First-principles data

According to HSE06 + spin-orbit coupling, holes in MgRuSn<sub>4</sub> (space group No. 140) has a Seebeck coefficient α for a doping density of 1e+18/cm³ at 900 K of 1 μV/K, a Seebeck coefficient α for a doping density of 1e+19/cm³ at 900 K of 2 μV/K, a Seebeck coefficient α for a doping density of 1e+20/cm³ at 900 K of 3 μV/K and a Seebeck coefficient α for a doping density of 1e+21/cm³ at 900 K of 12 μV/K.
According to DFT-r2SCAN, La<sub>2</sub>IrPdP<sub>2</sub>O<sub>2</sub> (space group No. 115) has a bare conduction-electron plasma energy E<sub>p</sub> of 3.82 eV, a minimum unscreened ħω_p over polarizations of 0.36 eV, a ħω of the lowest plasmon of 1.74 eV, an above-plasmon transparency window width of 0.19 eV, a solar absorptance of an opaque sample of 56 % and a luminous transmittance of a 10 nm thick film of 57 %.
At the DFT-HSE06 level, K<sub>2</sub>ZnPt<sub>2</sub>O<sub>6</sub> (space group No. 12) shows a calculated smallest direct band-gap energy E<sub>g</sub>,dir of 3.79 eV, a calculated E<sub>g</sub> (with SOC) of 3.62 eV and a calculated minimum direct band gap with spin-orbit coupling of 3.78 eV.
According to DFT-r2SCAN, La<sub>5</sub>Mg<sub>4</sub>Ga (space group No. 123) has a density of states at the Fermi level of 0.81 per eV per atom.
According to DFT-r2SCAN, La<sub>2</sub>NiPt<sub>4</sub>As<sub>3</sub> (space group No. 115) has a magnitude of e²qQ/h at the Ni site of 9.37 MHz and a highest-frequency Ni NQR line of 4.68 MHz.
According to DFT-r2SCAN, Pd<sub>4</sub>BiAs (space group No. 15) has a worst-axis resistivity scaling figure of merit ρ<sub>0</sub> × λ of 24.6 ×10⁻¹⁶ Ω m².
At the r²SCAN+rVV10 with HSE06 band edges level, an I4/mmm TiGa<sub>3</sub>(112) contact to 4H SiC(11-20) (remark: this method failed a lab check: a barrier's change between two metals on one substrate) shows an electron barrier height of 1.58 eV and a hole barrier height of 1.57 eV.
According to DFT-r2SCAN, Sm2Mn12P7 (space group P-6) (remark: 4f moments left out) has a logarithmic derivative of the magnetic moment with respect to volume of 1.16 and a bulk modulus B of 88.5 GPa.
According to DFT-r2SCAN, the (001) surface of Ba2CaWN4 (space group Fddd) (ending in Ba over Ca) has an unoccupied surface-state position below the conduction band edge of 0.83 eV and a half the trace of the surface stress tensor (tensile positive) of 0.3 N/m.
According to DFT (LDA), Rh5Mg (space group Cmmm) has a heat of formation of -0.10 eV/atom.
According to DFT-r2SCAN, Sc6SnAs2Te3 (space group C2/m) has an ε′(633 nm) of 5.2 and an absorptive part ε<sub>2</sub> of the complex permittivity for 633 nm light of 11.
At the r²SCAN+U level, TlBa<sub>2</sub>PuO<sub>6</sub> (space group No. 12) shows a maximum integrated spin magnetization within an atomic sphere of 1.32 μB.
According to r²SCAN+rVV10, K<sub>2</sub>Cd<sub>2</sub>SnTe<sub>4</sub> (space group No. 12) has an electron DOS mass m<sub>de</sub> of 0.64 m_e, an effective density of states for electrons at T = 300 K of 1.3e+19 cm^-3, a CB1–CB2 separation of 0.02 eV, an effective mass of a hole (m*<sub>h</sub>) of 0.59 m_e, a density of states effective mass of holes of 2.5 m_e and an effective density of states in the valence band at 300 K of 1e+20 cm^-3.
According to DFT-r2SCAN, Cu<sub>5</sub>Au<sub>4</sub> (space group No. 139) has a lightness in the CIE L*a*b* color space of 84, an a* coordinate in CIELAB color space of 1, a CIELAB b* of 12 and a metric chroma C*<sub>ab</sub> of 12.
At the r²SCAN with HSE06 band edges level, the O<sub>i</sub> defect in alpha-PbO2-type GeO<sub>2</sub> (remark: further charges may be stable) shows an unpaired electron count at charge +1 of 1 and an unpaired electron count at charge 0 of 0.00.
At the r²SCAN shifted to the HSE06 gap level, Sr<sub>2</sub>Cu<sub>2</sub>TeSeF<sub>2</sub> (space group No. 99) shows an ordinary index n<sub>o</sub> at 589 nm (E ⊥ c) of 2.66 and a refractive index n<sub>c</sub> at 589 nm of 2.44.